First-principles data

Task: estimate the r2SCAN+rVV10 result for V₂CCl₂ [P3̄m1].
Answer: volume of the conventional unit cell (Z = 1) 72.75 Å³

Task: estimate the r²SCAN result for Co₃Si₅ [P6̄m2].
Answer: unit-cell volume 102.2 Å³ and number of atoms in the cell 8

Task: estimate the r²SCAN result for Ca₃Mg₅S₈ [R3̄m].
Answer: volume of the conventional unit cell (hexagonal axes, Z = 3) 938.4 Å³

Task: estimate the LDA result for NiC₂N₂S₂ [C2/m].
Answer: volume of the conventional unit cell 201.1 Å³ and number of atoms in the cell 14

Task: estimate the GGA-PBEsol result for TaAg [P4/nmm].
Answer: unit cell volume (Z = 2) 69.04 Å³ and volume per atom 17.26 Å³

Task: estimate the r2SCAN+rVV10 result for LiSrSb [P63/mmc].
Answer: volume of the unit cell 166.7 Å³ and number of formula units Z 2

Q: What does SevenNet-l3i5 (machine-learned potential) give for InB₃N₄ [P3m1]?
A: The unit-cell volume is 63.98 Å³ and the number of atoms in the cell is 8.

Task: estimate the r2SCAN+rVV10 result for C₁₅H₁₆IN₃O₅ [P1̄].
Answer: conventional cell volume (Z = 2) 788.8 Å³

Task: estimate the r²SCAN result for PbSrHf₂O₆ [Pmm2].
Answer: unit cell volume (Z = 1) 141.7 Å³

Task: estimate the GGA-PBEsol result for In₂GaAs₃ [P3m1].
Answer: cell volume 158.1 Å³ and number of atoms in the cell 6

Task: estimate the r2SCAN+rVV10 result for C₁₆H₁₂BrNO₂ [P1̄].
Answer: cell volume 634.9 Å³, number of atoms in the cell 64 and volume per atom 9.920 Å³

Q: What does vdW-DF3-opt2 give for VGa [Cmcm]?
A: The cell volume V (Z = 4) is 111.2 Å³.